| Compound | Symmetry | Theory | Result |
|---|---|---|---|
| Ge5Si8C | R3m | DFT (r2SCAN) | unit cell volume (hexagonal axes, Z = 3) 824.6 Å³ |
| Rb2InBiI6 | Fm-3m, #225 | PET-OMat-S (machine-learned potential) | unit-cell volume 2063 Å³; number of atoms in the cell 40; volume per atom 51.57 Å³ |
| CoAg3Sn4 | P-3m1 | r2SCAN+rVV10 | cell volume 167.0 Å³; number of atoms in the cell 8; volume per atom 20.87 Å³ |
| Zr2AuAg | P4mm | AM05 | unit cell volume 77.26 Å³; number of formula units Z 1 |
| CsAt2F | P4/mmm, #123 | r2SCAN+rVV10 | conventional cell volume (Z = 1) 157.4 Å³; volume per atom 39.35 Å³ |
| CdSnZn2Te4 | I-4, #82 | DFT (LDA) | unit cell volume (16 atoms) 506.9 Å³ |
| CuAlF5 | Immm, #71 | DFT (r2SCAN) | volume of the unit cell (Z = 2) 158.9 Å³ |
| W3Hf2Ta3C8 | P2/m, #10 | DFT-PBEsol | conventional cell volume (16 atoms) 174.5 Å³ |
| NaLiNb2Te4 | P-3m1, #164 | r2SCAN+rVV10 | cell volume V 190.9 Å³; number of formula units Z 1 |
| PtCu | P4/mmm | DFT-PBEsol | unit cell volume 26.68 Å³; number of formula units Z 1 |
| Hf2Se3S | Cm, #8 | PET-OMat-S+D3(BJ) (machine-learned potential) | unit cell volume 284.3 Å³; number of atoms in the cell 12 |
| Nb2MoSi6 | C222, #21 | DFT-PBEsol | unit-cell volume 251.9 Å³; number of atoms in the cell 18 |